crystal  symmetry  functional  remark  result
In2PAs  P-4m2  GGA-PBEsol  -  unit-cell volume 107.1 Å³; number of formula units Z 1; volume per atom 26.77 Å³
TaW  Cmmm  MACE-MPA-0 (machine-learned potential)  -  cell volume 67.95 Å³; number of formula units Z 2
BaBiF6  Cmme  r²SCAN  -  volume of the unit cell 515.8 Å³; number of atoms in the cell 32
Ba2SrHgO4  P2/m  PET-OMat-S (machine-learned potential)  -  unit cell volume 163.2 Å³; number of formula units Z 1
CsSc(SO4)2  P-3  r²SCAN  -  unit-cell volume 196.9 Å³; number of atoms in the cell 12
SrCaO2  R-3m  vdW-DF2  -  cell volume (hexagonal axes) 197.1 Å³; number of formula units Z 3
CuFe2O4  Pnma  r2SCAN+U  -  unit cell volume 292.3 Å³; number of atoms in the cell 28
Ga2AlAs3  Imm2  GFN1-xTB (tight binding)  -  cell volume V 278.5 Å³; number of atoms in the cell 12
copper dialuminide (CuAl2)  Cmcm  GGA-PBEsol  -  volume of the conventional unit cell (Z = 4) 171.4 Å³; volume per atom 14.28 Å³
In4Al3P4Bi3  R3m  GGA-PBEsol  -  volume of the unit cell (hexagonal axes) 1173 Å³; number of formula units Z 3
TaNb3C4  C2/m  GGA-PBE  -  conventional cell volume 179.1 Å³; number of formula units Z 2
RbKH2I4  I422  SevenNet-l3i5+D3(BJ) (machine-learned potential)  -  unit cell volume 1662 Å³; number of formula units Z 6
Ba4Bi3  I-43d  GGA-PBEsol  -  conventional cell volume (28 atoms) 1154 Å³
Fe2Ni9Ag  P4/mmm  r²SCAN  -  unit cell volume (12 atoms) 135.2 Å³
cristobalite-type aluminum orthophosphate  I-4  MS-PBEl  -  unit cell volume (12 atoms) 194.8 Å³
CuNiO2  C2/m  r²SCAN  doubtful  conventional cell volume (8 atoms) 76.27 Å³
CaCoSi2  P2_1/m  r²SCAN  -  unit cell volume (Z = 2) 131.2 Å³; volume per atom 16.40 Å³
Al3B2As5  I-4m2  PET-MAD-S 1.6 (machine-learned potential)  -  conventional cell volume (Z = 2) 379.6 Å³
L10 PtHg  -  vdW-DF2  -  conventional cell volume 41.12 Å³; number of atoms in the cell 2
Co2PdGe  Fm-3m  GGA-PBE  -  volume of the unit cell 205.0 Å³; number of atoms in the cell 16
Pb3Sn3S4Se2  P3m1  HSE06  doubtful: the cells may differ in a second way, such as a distortion that only some of them made, so their differences needn't come from the stated change  volume of the unit cell 320.0 Å³; number of atoms in the cell 12
Co4Mn3Al  Im-3m  optB88-vdW  -  unit cell volume (Z = 2) 183.0 Å³
Zn2SnSiN4  Pmn21  r²SCAN  -  unit cell volume 187.7 Å³; number of formula units Z 2
ScLuO3  R-3c  LDA  -  volume of the conventional unit cell (hexagonal axes) 380.9 Å³; number of formula units Z 6